First-principles data

Ba2Rh [P-3m1], (11-20) surface, 4.4 Å film | BEEF-vdW | calculated band gap 0.00 eV
Sr9Cd4Bi9 [Pbam], -1% biaxial strain in the (010) plane | r²SCAN+D3(BJ) | calculated band gap 0.00 eV
VPt4S3Se7 [P3m1] | LDA | calculated band gap 0.00 eV
cubic In$_{4}$P$_{3}$Sb [P$\bar{4}$3m, cubic] | HSE | calculated band gap 0.68 eV
orthorhombic CeMnRbTe$_{3}$ [Cmcm, orthorhombic] | HSE | calculated band gap 2.35 eV
Au2Ag7Ga2 [C2/m], (010) surface, 4.0 Å film | HSEsol | calculated band gap 0.00 eV
α-Al2S3 [P61] | r²SCAN | calculated band gap 3.56 eV [observed: band gap = 4.1 eV]
rhombohedral Bi$_{2}$NaO$_{6}$Sc [R3, rhombohedral], ε$_{biax}$ = -1.5% in the (0001) plane | r²SCAN | calculated band gap 1.24 eV
rhombohedral Cu$_{3}$Se$_{2}$ [R32, rhombohedral], same cell size and shape as Pd$_{3}$Se$_{2}$ | HSEsol | calculated band gap 0.00 eV
rhombohedral Br$_{8}$In$_{3}$Tl$_{3}$V [R$\bar{3}$m, rhombohedral] | HSE | calculated band gap 2.09 eV
trigonal Cu$_{3}$MoNi$_{3}$Ta [P3m1, trigonal], 2/2 superlattice | GGA-PBEsol | calculated band gap 0.00 eV
monoclinic H$_{3}$La$_{2}$N [C2/m, monoclinic] | HSE | calculated band gap 2.40 eV
monoclinic AuGaY [C2/m, monoclinic] | r²SCAN | calculated band gap 0.00 eV
tetragonal BaF$_{5}$ISr$_{2}$ [P4/nmm, tetragonal] | r²SCAN | calculated band gap 4.47 eV
tetragonal Bi$_{3}$IO$_{4}$ [P4/mmm, tetragonal] | HSE | calculated band gap 2.14 eV
monoclinic Ca$_{2}$Rh$_{2}$Zn [C2/c, monoclinic] | r²SCAN | calculated band gap 0.00 eV
ScPSe3 [R-3] | HSE | calculated band gap 0.00 eV
orthorhombic AlInSe$_{3}$SrTe [Aem2, orthorhombic] | r²SCAN | calculated band gap 1.70 eV
tetragonal InNaTe$_{2}$ [I4/mcm, tetragonal], geometry: r2SCAN-rVV10 | evGW0 | calculated band gap 1.78 eV
cubic AlCoMnNb [F$\bar{4}$3m, cubic] | HSE | calculated band gap 1.18 eV
orthorhombic Ag$_{2}$Br$_{5}$Se [Cmcm, orthorhombic] | r²SCAN+rVV10 | calculated band gap 0.00 eV
tetragonal CdPb$_{4}$S$_{4}$Te [I4/m, tetragonal], under uniaxial strain of +1% in the [100] direction | MS1 | calculated band gap 0.78 eV
trigonal CdO$_{6}$PbU [P312, trigonal] | HSE | calculated band gap 2.76 eV
tetragonal CuHf [P4/nmm, tetragonal] | r²SCAN | calculated band gap 0.00 eV
Be0.25Mn0.75Se [F-43m], random alloy | HSE | calculated band gap 3.09 eV
hexagonal GaHfRh [P$\bar{6}$2m, hexagonal] | HSE | calculated band gap 0.00 eV
triclinic C$_{20}$H$_{34}$N$_{4}$O$_{8}$ [P$\bar{1}$, triclinic] | r²SCAN+rVV10 | calculated band gap 3.68 eV
(10$\bar{1}$0)-oriented trigonal AuIn$_{2}$Ni surface [P$\bar{3}$m1, trigonal], d$_{slab}$ = 10.8 Å | r²SCAN | calculated band gap 0.00 eV
tetragonal As$_{2}$Ni$_{7}$V [I4/mmm, tetragonal] | r²SCAN | calculated band gap 0.00 eV
monoclinic CaPo$_{4}$Sc$_{2}$ [P2/m, monoclinic] | HSE | calculated band gap 0.64 eV
tetragonal PtS, P = 9 GPa | LDA | calculated band gap 0.48 eV [observed: PtS (P42/mmc) at ambient pressure: optical gap = 0.8 eV (300 K, direct)]
rhombohedral AlPSi [R3m, rhombohedral] | HSE | calculated band gap 1.81 eV